Computed values

GaAlI4 (P21/c) | HSE06 hybrid DFT | unit cell volume: 1115 Å³ | number of atoms in the cell: 24
Pb2HgO2F2 (C2/m) | r2SCAN meta-GGA | unit cell volume (Z = 2): 259.1 Å³ | volume per atom: 18.51 Å³